Simulation summary

Calculations on Rh7Co2 (space group P-31m, no. 162) with DFT (PBEsol) (remark: not the ground state) yield a cell volume V (9 atoms) of 116.4 Å³.

Calculations on HfZrW2N4O4 (space group Cm, no. 8) with MACE-MPA-0+D3(BJ) (machine-learned potential) yield a cell volume V of 342.8 Å³, a number of formula units Z of 2 and a volume per atom of 14.28 Å³.

With DFT (r2SCAN), we obtain for NbRh2Al (space group P4/mmm, no. 123) a cell volume V (4 atoms) of 57.76 Å³.

With DFT (PBE), we obtain for YSc5N6 (space group C2/m, no. 12) a cell volume V of 290.2 Å³, a number of atoms in the cell of 24 and a volume per atom of 12.09 Å³.

Calculations on NeCs2PdBr6 (space group Fm-3m, no. 225) with r2SCAN+rVV10 yield a cell volume V of 1272 Å³, a number of atoms in the cell of 40 and a volume per atom of 31.81 Å³.

Calculations on KLiWO4 (space group I-4, no. 82) with DFT (PBEsol) yield a cell volume V of 239.1 Å³ and a number of atoms in the cell of 14.

With PET-OMat-S (machine-learned potential), we obtain for Ca2MnTeO6 (space group Fm-3m, no. 225) (remark: not the ground state) a cell volume V of 517.3 Å³ and a number of atoms in the cell of 40.

With DFT (PBE), we obtain for Ba2InSbSe5 (space group Cmc21, no. 36) a cell volume V (36 atoms) of 1117 Å³ and a volume per atom of 31.02 Å³.

With r2SCAN+D3(BJ)-ATM, we obtain for ordered WSe1.25Te0.75 (space group Pm, no. 6) a cell volume V (12 atoms) of 274.0 Å³.

Calculations on EuCdSb2 (space group I4/mmm, no. 139) with r2SCAN+rVV10 yield a cell volume V of 440.6 Å³ and a number of atoms in the cell of 16.

Calculations on BaSrTiNbO6 (space group F-43m, no. 216) with SCAN yield a cell volume V (40 atoms) of 521.1 Å³ and a volume per atom of 13.03 Å³.

With r2SCAN+rVV10, we obtain for RuBr3 (space group P63/mcm, no. 193) a cell volume V of 208.3 Å³ and a number of formula units Z of 2.

Calculations on Nd28C2O41 (space group P-1, no. 2) with DFT (r2SCAN) yield a cell volume V of 1104 Å³, a number of atoms in the cell of 71 and a volume per atom of 15.55 Å³.

Calculations on MnSc2O4 (space group Cmcm) with r2SCAN+U yield a cell volume V (Z = 4) of 314.7 Å³.

Calculations on LaYSc8Ni10 (space group I4/mmm, no. 139) with DFT (PBEsol) yield a cell volume V of 641.8 Å³ and a number of atoms in the cell of 40.

With DFT (PBEsol), we obtain for BaYAuTe3 (space group Cmcm, no. 63) a cell volume V of 734.2 Å³, a number of atoms in the cell of 24 and a volume per atom of 30.59 Å³.

With r2SCAN+rVV10, we obtain for Ga2B2N3P (space group R3m, no. 160) a cell volume V (hexagonal axes, 24 atoms) of 245.7 Å³.

Calculations on RbO3Cl (space group R3m, no. 160) with DFT (PBE) yield a cell volume V (hexagonal axes, 15 atoms) of 293.7 Å³.

With DFT (r2SCAN), we obtain for CdHg2S3 (space group I-4m2, no. 119) a cell volume V (Z = 2) of 309.8 Å³ and a volume per atom of 25.82 Å³.

Calculations on SrSiO3 (space group Pm-3m, no. 221) with DFT (r2SCAN) yield a cell volume V of 48.95 Å³ and a number of formula units Z of 1.

Calculations on SrBiMnFeO6 (space group R3) with r2SCAN+U yield a cell volume V (hexagonal axes) of 350.7 Å³ and a number of formula units Z of 3.

Calculations on H2Cd2O2BrCl (space group P3m1) with SevenNet-0+D3(BJ) (machine-learned potential) yield a cell volume V of 126.3 Å³ and a number of atoms in the cell of 8.

With DFT (PBE), we obtain for In5AlN3As3 (space group Cm, no. 8) a cell volume V (24 atoms) of 496.8 Å³ and a volume per atom of 20.70 Å³.

With DFT (r2SCAN), we obtain for Fe5Ir (space group P4/mmm, no. 123) a cell volume V (Z = 1) of 74.10 Å³.

With r2SCAN+rVV10, we obtain for EuBr2 (space group Fm-3m) a cell volume V of 387.4 Å³ and a number of formula units Z of 4.

Calculations on B2NP (space group P-4m2, no. 115) with PET-OMAD-S (machine-learned potential) yield a cell volume V (4 atoms) of 34.62 Å³.

With PBE0, we obtain for cubic perovskite CsSnCl3 a cell volume V of 175.9 Å³ and a number of formula units Z of 1.

Calculations on Ag5Sb4 (space group I4/mmm, no. 139) with DFT (r2SCAN) yield a cell volume V of 394.9 Å³, a number of formula units Z of 2 and a volume per atom of 21.94 Å³.

With SevenNet-l3i5+D3(BJ) (machine-learned potential), we obtain for LaAlSiO5 (space group C2/c) a cell volume V (Z = 4) of 366.7 Å³.

Calculations on ordered KGa0.5In0.5O2 (space group P2/m, no. 10) with MACE-MPA-0 (machine-learned potential) yield a cell volume V (8 atoms) of 111.1 Å³.

With DFT (r2SCAN), we obtain for Zr5V5Si6 (space group Amm2, no. 38) a cell volume V of 509.4 Å³ and a number of formula units Z of 2.

Calculations on K3Gd(PO4)2 (space group P21/m, no. 11) with DFT (r2SCAN) yield a cell volume V (Z = 2) of 393.1 Å³.